Calculated properties

compound & space group & functional & K$_0$ [GPa] \\
\hline
MgRhPt$_6$ & #123 & r2SCAN meta-GGA & 230 \\
Y4ScInN6 & Pm & DFT (PBEsol) & 172 \\